First-principles data

TlGe3TeI5 (space group Pm); HSE06 with spin-orbit coupling; Rashba parameter at the conduction band minimum (HSE06): 0.20 eV Å; fraction of the CBM spin texture along a single axis (HSE06): 85 %; overall weight of one spin axis in the CB-edge spin texture with the HSE06 hybrid functional: 83 %; HSE06 VBM valley splitting: 0.000 meV; HSE06+SOC band gap indirectness (E_dir − E_g): 0.21 eV
TlLaO₂ (space group No. 160); HSE06 with spin-orbit coupling; Rashba parameter at the conduction band minimum (HSE06): 0.13 eV Å; fraction of the CBM spin texture along a single axis (HSE06): 80 %; overall weight of one spin axis in the CB-edge spin texture with the HSE06 hybrid functional: 40 %; HSE06 VBM valley splitting: 0.000 meV; HSE06+SOC band gap indirectness (E_dir − E_g): 0.00 eV